Crystal	Symmetry	Functional	Result
LuSbO4	#88	PET-OMat-S+D3(BJ) (machine-learned potential)	conventional cell volume 287.8 Å³; number of atoms in the cell 24
CaYSb	P4/nmm	DFT-PBEsol	volume of the conventional unit cell 173.9 Å³; number of atoms in the cell 6
ordered Ga0.5Al0.5P	#115	DFT-PBE	cell volume 83.54 Å³; number of atoms in the cell 4
YPd2Si	Pnma	DFT-r2SCAN	volume of the conventional unit cell 280.3 Å³; number of atoms in the cell 16
Cs7TlSbTe4F23	#1	r2SCAN+rVV10	unit cell volume (Z = 1) 785.5 Å³; volume per atom 21.82 Å³
Zr5Ge3C	#193	DFT-r2SCAN	cell volume (18 atoms) 320.2 Å³
NaI2	#12	DFT-r2SCAN	unit cell volume (12 atoms) 474.3 Å³
TiO2	#154	rigid-ion Morse (force field)	cell volume 172.7 Å³; number of atoms in the cell 9; volume per atom 19.19 Å³
RbTlCl2	#123	r2SCAN+rVV10	unit cell volume (4 atoms) 113.2 Å³
InGa3As3N	#6	DFT-PBEsol	volume of the conventional unit cell 164.4 Å³; number of atoms in the cell 8; volume per atom 20.55 Å³
LaAgPt2Zn2	#66	r2SCAN+SOC	unit cell volume (24 atoms) 442.2 Å³; volume per atom 18.43 Å³
CsHSe	#11	DFT-r2SCAN	unit cell volume (Z = 2) 205.9 Å³
PbCdI4	#10	vdW-DF-cx	unit cell volume (6 atoms) 230.9 Å³; volume per atom 38.49 Å³
MoNb2N3	P63/mmc	MACE-MPA-0 (machine-learned potential)	cell volume V 127.8 Å³; number of atoms in the cell 12; volume per atom 10.65 Å³
Sc4FeCo	#97	DFT-r2SCAN	volume of the conventional unit cell (12 atoms) 221.3 Å³; volume per atom 18.44 Å³
AlSF	P-6m2	DFT-r2SCAN	cell volume V 50.37 Å³; number of atoms in the cell 3
ordered In0.25Ga0.75As	#156	DFT-r2SCAN	cell volume 193.2 Å³; number of atoms in the cell 8
Hg2Ge2AsP3	C2	HSE06+D3	unit-cell volume 354.2 Å³; number of formula units Z 2
Sr5Se4Te	Immm	DFT-r2SCAN	cell volume (20 atoms) 644.7 Å³
IrAl3	Pm-3n	DFT-PBE	unit cell volume 117.7 Å³; number of atoms in the cell 8
Sr6CaMg2	#12	DFT-r2SCAN	cell volume (18 atoms) 835.7 Å³
GeSb2S4	#160	rev-vdW-DF2	unit cell volume (hexagonal axes) 489.4 Å³; number of formula units Z 3
BaTa4O6	P4/mmm	SevenNet-0 (machine-learned potential)	cell volume V (11 atoms) 146.0 Å³
Na2MnScO3F	#129	r2SCAN+U	unit-cell volume (16 atoms) 182.2 Å³; volume per atom 11.39 Å³